Computed values

Compound; Symmetry; System; Method; Remark; Result
monoclinic Fe2Co5; C2/m; -; DFT (r2SCAN); -; "plasma frequency ωp 7.10 eV; Fermi-surface rms average of vF 5.56 ×10⁵ m/s; product of resistivity and mean free path 7.35 ×10⁻¹⁶ Ω m²; smallest principal plasma frequency 6.97 eV; ωp,max 7.24 eV; ρ × λ (best axis) 6.43 ×10⁻¹⁶ Ω m²"
Y3RhZn; Fmmm; -; DFT (r2SCAN); -; "small-sphere absorption in water over the 400–700 nm range 20 μm²/μm³; small-sphere absorption in water over the 700–1350 nm range 5.3 μm²/μm³"
orthorhombic ScNiRhCu; Pmmm; -; DFT (r2SCAN); -; bulk modulus 163 GPa
orthorhombic Nb5V4O12; Pmn21; -; r2SCAN+U; -; average volume per atom 11 Å³/atom
rhombohedral SmTbN2; R-3m; -; DFT (r2SCAN); -; "electron DOS mass mde 0.48 m_0; effective density of states in the conduction band at 300 K 8.4e+18 cm⁻³; effective hole mass 0.46 m_0; hole DOS mass mdh 1.1 m_0; effective DOS Nv (T = 300 K) 2.9e+19 cm⁻³; ΔE(VB1–VB2) 0.00 eV"
amorphous Si-B-O-N (cation ratio Si:B = 94:6, N/(N+O) = 0.82); -; -; r2SCAN+rVV10; a learned potential made the glass; "amorphous limit of thermal conductivity (Cahill–Pohl) at 300 K 1.6 W/(m K); Cahill–Pohl κ_min in the high-temperature limit 2.3 W/(m K); longitudinal speed of sound 9.58 km/s; shear-wave velocity VS 5.52 km/s"
Fe8O9(OH)6; C2; -; r2SCAN+U+rVV10; -; "maximum local magnetic moment 3.96 μB; saturation magnetic polarisation Js 0.00 T; energy advantage of parallel spin alignment over the best alternative arrangement -188 meV per magnetic atom"
rhombohedral indium sulfide; R-3c; S-site vacancy, in the growth regime where the defect forms most readily; r2SCAN with HSE06 band edges; -; "formation energy in the +2 charge state with the Fermi level at the valence band maximum -1.77 eV; formation energy in the +1 charge state with the Fermi level at the valence band maximum -0.40 eV; formation energy in the 0 charge state with the Fermi level at the valence band maximum 0.99 eV"